DFT results

Q: What does r2SCAN meta-GGA give for the (001) surface of BaCaZn (P4/nmm)?
A: The adsorption energy of whole N2 in r2SCAN is -0.89 eV.